GGA-PBEsol gives the (0001) surface of Ni3Sn-type La3Al [P63/mmc] (5.4 Å film) a density of states within about 0.2 eV of the Fermi level of 1.276 states/eV per atom.
DFT-LDA predicts that Ti4CN3 [P2/m] has a density of states within about 0.2 eV of the Fermi level of 0.359 states/eV per atom.